O8RbSbTa2 [P2/c, No. 13] by r2SCAN+rVV10 => volume of the conventional unit cell 336.7 Å³, number of atoms in the cell 24
Ga4In2La2PdPt [C222, No. 21] by r2SCAN+D3(BJ) => volume of the conventional unit cell (Z = 2) 412.1 Å³
NNi6Pd2 [Fm-3m, No. 225] by r2SCAN+rVV10 => volume of the conventional unit cell 391.3 Å³, number of atoms in the cell 36
Zn3Zr [P63/mmc, No. 194] by DFT (r2SCAN) => volume of the conventional unit cell (Z = 2) 128.1 Å³